With DFT (r2SCAN), we obtain for Th3VN6 (space group Cmc21) a volume per atom of 15.7 A^3/atom.